DFT results

compound, space group, functional, result
CePtBi, F-43m, hybrid DFT (HSE06), theoretical direct gap Eg^dir 0.05 eV
orthorhombic Ca₂Si, "Pnma, #62", "derived from HSE06, and from the study of doping limits (r²SCAN, against HSE06's band edges)", doping-limit window width 1.74 eV
MgPtO₃, "R3c, #161", r²SCAN+D3(BJ), E_f -1.60 eV atom⁻¹
CsLiTlBr₃, "P2₁/m, #11", r²SCAN+rVV10, V/N 38.4 Å³ per atom